crystal	symmetry	method	result
TbPt2Sn	P63/mmc	DFT-r2SCAN	unit-cell volume (8 atoms) 161.6 Å³
elpasolite AlF₆K₂Li	-	DFT-PBE	unit cell volume 507.4 Å³; number of atoms in the cell 40; volume per atom 12.68 Å³
Al₂CoNi	P4/mmm	DFT-r2SCAN	cell volume (4 atoms) 46.02 Å³
L12 Fe3Pt	Pm-3m	MEAM (force field)	volume of the unit cell 50.44 Å³; number of atoms in the cell 4; volume per atom 12.61 Å³